DFT results

According to r2SCAN+rVV10 with HSE06 band edges, monolayer MoSe2 on TiS2 (remark: this method failed a lab check: a barrier's change between two contacts, against spectra) has an electron Schottky barrier of 1.72 eV and a hole Schottky barrier of 0.0847 eV.

At the HSE06+D3 level, GaS2 (gallium sulfide) (P-1, triclinic) shows a calculated smallest valence-to-conduction band gap at the same k-point of 2.160 eV, a Hill shear modulus of 12.53 GPa, a VRH Young's modulus of 31.03 GPa and an isotropic Poisson ratio (VRH) of 0.238.

According to r2SCAN+rVV10, a (10-10) slab of Al3As2Sb (P6_3mc, hexagonal) (film thickness 3.6 Å) has a calculated smallest valence-to-conduction band gap at the same k-point of 2.147 eV.

According to LDA (VWN), the Ru-Cu-Ga compound RuCuGa2 (Fm-3m, cubic) has a DOS within ~0.2 eV of EF of 0.489 states/eV per atom and an average Fermi velocity of 6.252 10⁵ m/s.

According to r²SCAN, BaAgGaGe2 (barium silver gallium germanide) (I-4m2, tetragonal) has an average atomic basin volume of barium from Bader analysis of 25.9 Å3, an average atomic basin volume of silver from Bader analysis of 21.7 Å3, an average atomic basin volume of gallium from Bader analysis of 19.8 Å3 and an average atomic basin volume of germanium from Bader analysis of 23.5 Å3.

According to r²SCAN, Ni5CuAl6 (Cmmm) has a C11 of 315 GPa, a C12 of 52.9 GPa, a C13 of 144 GPa, a C22 of 315 GPa, a C23 of 142 GPa and a C33 of 225 GPa.

According to r²SCAN, Sr2Pd4Sn3Si (strontium palladium tin silicide) (P-4m2, tetragonal) has a formation energy from the elements of -0.70 eV atom⁻¹.

According to r2SCAN+rVV10, Ta3Al2C (110) (P4_132)/magnesium stannide (110) (Fm-3m) (remark: this method failed a lab check: work of separation) has an interface separation energy of 2.10 J m⁻².